Simulation summary

## monoclinic ordered Ba$_{0.2}$Sr$_{0.6}$Ca$_{0.2}$O (Cm)
DFT-r2SCAN results
cell volume V: 346.7 Å³
number of atoms in the cell: 20